{"formula": "Hf-Pd-Cu compound HfPd2Cu", "sg": "P4/mmm, #123", "xc": "PET-OMAD-S (machine-learned potential)", "lowest optical phonon at the zone centre (negative if imaginary) [cm⁻¹]": 113.2, "mean linear thermal expansion coefficient at 300 K [10⁻⁶/K]": 14.17, "mean Grüneisen parameter at 300 K": 2.578, "heat capacity at constant pressure at 300 K [J/(mol K)]": 99.40, "entropy at 298.15 K [J/(mol K)]": 150.84}
{"formula": "magnesium nickel phosphide MgNiP", "sg": "P4/nmm, #129", "xc": "DFT-r2SCAN", "lowest optical phonon at the zone centre (negative if imaginary) [cm⁻¹]": 125.9, "mean linear thermal expansion coefficient at 300 K [10⁻⁶/K]": 14.74, "thermal expansion coefficient across the c axis at 300 K [10⁻⁶/K]": 16.29, "thermal expansion coefficient along the c axis at 300 K [10⁻⁶/K]": 11.64, "mean Grüneisen parameter at 300 K": 1.904, "heat capacity at constant pressure at 300 K [J/(mol K)]": 70.14}